crystal; symmetry; case; method; remark; result
Ca4YbO(BO3)3; Cm; -; DFT-r2SCAN; -; "me* (DOS) 14 m0; NC (300 K) 1.3e+21 cm^-3; gap to the next-higher conduction band in the same spin channel 3.82 eV; energy separation to the opposite-spin conduction band minimum 3.88 eV; effective mass of holes 5.9 m0; mdh* 7.0 m0"
BaZnGe; P63/mmc, hexagonal; electron transport; r²SCAN + spin-orbit coupling; The undoped crystal's own electrons and holes change the coefficient by 10 μV/K or more up to 10²¹ per cm³ at 300 K, up to 10²¹ at 600 K and up to 10²¹ at 900 K, and the second set's often at heavier doping and lower temperature too. Those values hang on the overlap, and on giving electrons and holes the same relaxation time. r2SCAN can close a real gap. HSE06 gives these bands no gap; "Seebeck coefficient at room temperature and a carrier concentration of 1e+18 cm⁻³ -2 μV/K; Seebeck coefficient at room temperature and a carrier concentration of 1e+19 cm⁻³ -2 μV/K; Seebeck coefficient at room temperature and a carrier concentration of 1e+20 cm⁻³ -2 μV/K; Seebeck coefficient at room temperature and a carrier concentration of 1e+21 cm⁻³ -6 μV/K"